| crystal | space group | functional | minimum niobium–bromine bond distance d_min [Å] | minimum potassium–bromine bond distance d_min [Å] | minimum cesium–bromine bond distance d_min [Å] |
|---|---|---|---|---|---|
| monoclinic Cs2KNbBr6 | C2/m, no. 12 | r²SCAN+rVV10 | 2.64 | 3.08 | 3.66 |